First-principles data

* orthorhombic ZnGeN2 (space group Pna21): optB88-vdW volume of the unit cell (16 atoms) 186.7 Å³
* ZrMoCN (space group R3m): PET-OMat-S (machine-learned potential) volume of the unit cell (hexagonal axes) 136.1 Å³, number of atoms in the cell 12, volume per atom 11.34 Å³
* SrCaOsH6 (space group F-43m): r2SCAN+SOC volume of the unit cell 411.0 Å³, number of formula units Z 4, volume per atom 11.42 Å³
* LaAg3SnO5 (space group P-1): r2SCAN+rVV10 volume of the unit cell 313.8 Å³, number of atoms in the cell 20, volume per atom 15.69 Å³
* K2Na2OCl2 (space group I4/mmm): DFT (PBEsol) (remark: doubtful: it relaxed to a cell whose proportions differ from the given one's by over 8%) volume of the unit cell 365.0 Å³, number of formula units Z 2
* NiPtBr6 (space group R-3): DFT (PBEsol) (remark: not the ground state) volume of the unit cell (hexagonal axes) 566.7 Å³, number of formula units Z 3
* KAu5 (space group P6/mmm): DFT (r2SCAN) volume of the unit cell (Z = 1) 130.4 Å³
* Fe5B2 (space group Cmmm): DFT (r2SCAN) volume of the unit cell (14 atoms) 136.1 Å³
* ScNi2Si3 (space group I4/mmm): DFT (PBE) volume of the unit cell 342.2 Å³, number of atoms in the cell 24
* Sm3Bi7 (space group Immm): r2SCAN+rVV10 volume of the unit cell (Z = 4) 1246 Å³
* SrPdF6 (space group R-3m): hybrid DFT (HSE06) volume of the unit cell (hexagonal axes) 321.0 Å³, number of formula units Z 3, volume per atom 13.37 Å³
* Cs2MnF5 (space group P4/mmm): r2SCAN+U volume of the unit cell 173.8 Å³, number of atoms in the cell 8
* Sr2Cu2CoO2S2 (space group I4/mmm): DFT (r2SCAN) volume of the unit cell 280.1 Å³, number of atoms in the cell 18
* Ti2Co12P7 (space group P-6): DFT (r2SCAN) volume of the unit cell 231.8 Å³, number of formula units Z 1
* YInGa2O6 (space group P-3m1): DFT (r2SCAN) volume of the unit cell (Z = 1) 119.3 Å³
* NiPt5Se12 (space group C2/m): r2SCAN+rVV10 volume of the unit cell (Z = 2) 772.2 Å³
* cubic Laves phase NbCr2: DFT (r2SCAN) volume of the unit cell 331.0 Å³, number of atoms in the cell 24, volume per atom 13.79 Å³
* chalcopyrite-type CuPN2: DFT (r2SCAN) volume of the unit cell 152.6 Å³, number of formula units Z 4
* HgPdO2 (space group C2/m): DFT (r2SCAN) volume of the unit cell 117.0 Å³, number of atoms in the cell 8
* ZrRhP (space group F-43m): DFT (PBEsol) volume of the unit cell (12 atoms) 207.4 Å³
* Ge2STe (space group P21/m): DFT (PBEsol) volume of the unit cell (8 atoms) 181.2 Å³, volume per atom 22.65 Å³
* GdTe2 (space group P4/nmm): PET-OMat-S (machine-learned potential) volume of the unit cell 180.1 Å³, number of atoms in the cell 6, volume per atom 30.01 Å³
* orthorhombic perovskite YScO3: DFT (r2SCAN) volume of the unit cell (Z = 4) 245.0 Å³
* Fe3CoPtNi3 (space group Pmm2): DFT (PBEsol) volume of the unit cell (8 atoms) 91.00 Å³
* CaCu4P2 (space group R-3m): hybrid DFT (HSE06) volume of the unit cell (hexagonal axes, 21 atoms) 316.1 Å³, volume per atom 15.05 Å³
* tetragonal BaTiO3: PET-OMat-S+D3(BJ) (machine-learned potential) volume of the unit cell (Z = 1) 65.44 Å³
* YIrCoSi2 (space group I-4m2): LAK volume of the unit cell (10 atoms) 157.5 Å³
* Ti4As3 (space group I-43d): DFT (r2SCAN) volume of the unit cell 450.0 Å³, number of formula units Z 4
* Sr3Ag2Zn2Sb4 (space group P-3m1): optPBE-vdW volume of the unit cell 318.6 Å³, number of formula units Z 1
* Ga2As2Se3Te3 (space group P2/m): r2SCAN+D3(BJ) volume of the unit cell 248.6 Å³, number of formula units Z 1, volume per atom 24.86 Å³
* Fe2O3 (space group R-3c): rigid-ion Morse (force field) volume of the unit cell (hexagonal axes, 30 atoms) 285.1 Å³
* Sn3Ge4C (space group P3m1): GFN1-xTB (tight binding) volume of the unit cell (Z = 1) 187.0 Å³